First-principles data

crystal; symmetry; case; expt.; theory; remark; result
In2WO6; Pnnm; -; -; r²SCAN shifted to the HSE06 gap; -; "direct optical absorption onset E_onset at 1 μm⁻¹ 4.12 eV; calculated absorption edge offset above E_g 0.22 eV; direct optical absorption onset E_onset at 10 μm⁻¹ 4.45 eV; direct absorption coefficient at 589 nm 0.00 per μm; ideal solar cell efficiency η (thickness L = 0.5 μm, direct absorption) 0.0 %"
TiWS2Se2; P-3m1; at 6 GPa; -; r²SCAN+D3(BJ); -; lowest zone-centre optic mode frequency (negative when imaginary) 50.10 1/cm
orthorhombic PtRb2Te2; Immm, #71; -; -; HSE06 + SOC; -; intrinsic carrier concentration at 900 K 1.4e+16 cm^-3
3R-TaS2; -; -; TaS2 (β, hexagonal): density = 7.05 g/cm³; optB88-vdW; -; "density ρ 6.84 g/cm3; energy relative to competing phases -11 meV/atom; N(E_F) 0.83 per eV per atom"
monoclinic AuAg2CsTe2; C2/m, #12; -; -; r²SCAN+rVV10; -; "mean atoms-in-molecules (AIM) basin volume for Cs 37.8 Å³; mean atoms-in-molecules (AIM) basin volume for Ag 20.5 Å³; mean atoms-in-molecules (AIM) basin volume for Au 24.1 Å³; mean atoms-in-molecules (AIM) basin volume for Te 37.6 Å³"
orthorhombic Pu2NiTlS4; Cmcm, #63; -; -; r²SCAN; -; calculated E_g (with SOC) 0.00 eV
cubic CrAg2O4; Fd-3m, #227; valence-band holes; -; HSE06 + SOC; -; "(PF/τ)_max (300 K) 14 ×10¹⁰ W/(m K² s); (PF/τ)_max (600 K) 34 ×10¹⁰ W/(m K² s); (PF/τ)_max (900 K) 46 ×10¹⁰ W/(m K² s)"
rhombohedral GaNiBa2; R3m, #160; -; -; PBEsol; -; cell volume per atom 34.2 Å³ per atom
rhombohedral PuBaCl6; R-3, #148; -; -; r²SCAN+rVV10; -; "N_v at 300 K 4e+20 cm^-3; splitting between the top valence band and the next same-spin band 0.15 eV; absolute energy difference between the majority- and minority-spin VBMs 0.67 eV"
HfO2 covered by Hf3Ta; -; -; -; r²SCAN; "a learned potential made the glass; this method failed a lab check: effective work function on HfO₂"; WF_eff 3.525 eV
I4/mmm TiH2(112) on P42/mnm TiO2(100); -; -; -; r²SCAN+rVV10 with HSE06 band edges; this method failed a lab check: a barrier's change between two metals on one substrate; "n-type barrier height 0.48 eV; p-type barrier height 2.90 eV"
cubic ZnPdBa; P213, #198; -; -; r²SCAN; -; "real part ε_1 of the complex permittivity for 633 nm light -4.4; imaginary part of the relative permittivity at 633 nm 14"
CsAg5Te3; P42/mnm; Ni on Ag's site, site 8i at 0.01 0.4 0, in the growth that favours it most; -; r²SCAN+rVV10 with HSE06 band edges; -; ΔH_f (E_F = E_VBM + E_g/2) 0.83 eV
nepheline (Al4Na3KSi4O16); -; -; -; r²SCAN; -; "electric field gradient (EFG) V_zz at potassium nuclei 2.10 ×10²¹ V/m²; η_Q(K) 0.00; K quadrupolar coupling magnitude 3.06 MHz; highest K NQR frequency 1.53 MHz; electric field gradient (EFG) V_zz at sodium nuclei 0.94 ×10²¹ V/m²; η_Q(Na) 0.16"
Ag4TeF10; I4/m; -; -; r²SCAN; -; electronic DOS at the Fermi energy 0.34 per eV per atom
K2CdO2; Pbcn; Cs substituting for K, 1 in 16; -; HSE06; -; substitution energy 0.35 eV
monoclinic Al3FeSr2O8; P21, #4; -; -; r²SCAN+U and HSE06; -; ω_LO,max 904 1/cm
monoclinic CdAg3Cl6; P21/c, #14; -; -; HSE06; -; magnitude of the largest Ag magnetic moment within atomic spheres 0.17 μ_B
YScPdCu; F-43m; -; -; SevenNet-0 (machine-learned potential); without LO-TO splitting; maximum zone-center phonon frequency (no LO-TO splitting) 176 1/cm
monoclinic InPdPt; C2/m, #12; applied [010]–[001] shear of +1.8%; -; PET-OMAD-S (machine-learned potential); -; "energy relative to the unstrained structure 1.060 meV/atom; stress in shear 1.166 GPa"
tetragonal AuPd4La2P3; P-4m2, #115; -; -; r²SCAN; -; "Au 5d orbital occupancy per atom 9.7; centre of gravity of the occupied Au 5d states with respect to the Fermi energy -4.69 eV; P 3p orbital occupancy per atom 3.7; centre of gravity of the occupied P 3p states with respect to the Fermi energy -3.84 eV"
monoclinic CrAg2TlCl8; P2/m, #10; -; -; HSE06; -; magnitude of the largest Cr magnetic moment within atomic spheres 2.77 μ_B
α-KHF2; -; vacancy on the K sublattice, growth conditions giving the lowest defect formation energy; -; r²SCAN with HSE06 band edges; further charges may be stable; "energy of formation for net charge 0 with the electron chemical potential at the VBM 0.73 eV; energy of formation for net charge -1 with the electron chemical potential at the VBM 3.77 eV"
triclinic TiGaTl2Br6; P-1, #2; -; -; r²SCAN+U+rVV10 shifted to the HSE06 gap; -; "calculated absorption edge offset above E_g 0.08 eV; direct optical absorption onset E_onset at 10 μm⁻¹ 2.78 eV; direct absorption coefficient at 589 nm 0.00 per μm; ideal solar cell efficiency η (thickness L = 0.5 μm, direct absorption) 12.0 %"